We ran DFT (r2SCAN) on trigonal copper vanadium sulfide CuVS2 (P31m) and found that its unit cell volume (12 atoms) is 195.7 Å³. We ran PET-OMat-S (machine-learned potential) on GeTa2C2Sn (I-4m2) and found that its volume of the unit cell is 211.0 Å³ and its number of atoms in the cell is 12. We ran DFT (r2SCAN) on tetragonal rubidium sodium chromium fluoride Rb2NaCrF5 (P4/mmm) and found that its cell volume V (Z = 1) is 154.3 Å³ and its volume per atom is 17.15 Å³. When zinc-blende ZnS is calculated with DFT (r2SCAN), the conventional cell volume is 156.5 Å³ and the number of atoms in the cell is 8. When orthorhombic nickel gallium aluminum silicide Ni3GaAlSi4 (Imm2) is calculated with DFT (r2SCAN), the unit cell volume is 241.6 Å³ and the number of atoms in the cell is 18. When orthorhombic cesium copper gold sulfide CsCuAu2S2 (Cmcm) is calculated with r2SCAN+rVV10, the unit cell volume is 633.4 Å³ and the number of formula units Z is 4. We ran DFT (r2SCAN) on trigonal CsHg(SO4)2 (P-3) and found that its unit-cell volume (Z = 1) is 199.0 Å³. When CsKSb2O4 (C2) is calculated with DFT (PBEsol) (remark: doubtful: it relaxed to a cell whose proportions differ from the given one's by over 8%), the unit-cell volume is 354.5 Å³ and the number of formula units Z is 2. We ran DFT (PBEsol) on hexagonal InPS2 (P-6m2) and found that its unit cell volume (4 atoms) is 78.21 Å³ and its volume per atom is 19.55 Å³. When CaCo2O3 (Cmmm) is calculated with PET-OMat-S (machine-learned potential), the conventional cell volume is 153.3 Å³, the number of atoms in the cell is 12 and the volume per atom is 12.77 Å³. We ran SevenNet-l3i5 (machine-learned potential) on orthorhombic NbSe2F (Amm2) and found that its cell volume V is 452.8 Å³ and its number of formula units Z is 4. We ran DFT (r2SCAN) on tetragonal intermetallic Sc4Co (I4/m) and found that its unit cell volume (Z = 2) is 209.7 Å³.